Formula, Symmetry, Functional, Result
ordered Hf0.5Zr0.5CrMo, Imm2, r2SCAN, volume of the conventional unit cell (12 atoms) 197.6 Å³
Cs2InPuBr6, P21/c, r2SCAN+U, unit cell volume (Z = 2) 833.2 Å³
Na3Ta2BiO9, P-3m1, HSE06, unit cell volume (15 atoms) 190.0 Å³; volume per atom 12.66 Å³
ordered GeSe0.5Te0.5, Pmc21, rev-vdW-DF2, unit cell volume 208.3 Å³; number of atoms in the cell 8
Pt2Mo-type VNi2, Immm, HSE06, unit cell volume (6 atoms) 66.03 Å³; volume per atom 11.00 Å³
TiSn4S5Se5, Cm, r2SCAN+D3(BJ), conventional cell volume (30 atoms) 722.5 Å³
NiCr2O4 (nickel chromite), Fd-3m, RPBE, unit cell volume 597.5 Å³; number of atoms in the cell 56
Cu2Sb-type dimanganese antimonide, -, RPBE, cell volume (Z = 2) 105.3 Å³
KCuCoF5, Imma, PBE+U, unit cell volume 477.4 Å³; number of atoms in the cell 32; volume per atom 14.92 Å³
Ba2SrMn2O6, I4/mmm, PBE+U, unit cell volume 334.4 Å³; number of formula units Z 2
SiB4O8, C2, r2SCAN, volume of the unit cell 235.3 Å³; number of formula units Z 2
C5H13N3O4S, P-1, r2SCAN+rVV10, unit cell volume 457.6 Å³; number of atoms in the cell 52